Q: What does DFT-r2SCAN give for Lu1 Mg1 Pd2 [Fm-3m]?
A: The net magnetization is 0.0 μ_B/atom.

Task: estimate the vdW-DF-cx result for Cu1 Li1 S1 [Cmcm].
Answer: net magnetization 0.0 μ_B/atom

Task: estimate the DFT-r2SCAN result for Ba3 O7 Ru2 [I4/mmm] (remark: the magnetic order is undecided).
Answer: net magnetization 0.3 μ_B/atom

Q: What does DFT-PBE give for Cu3 La1 Si2 [P6/mmm]?
A: The net magnetization is 0.0 μ_B/atom.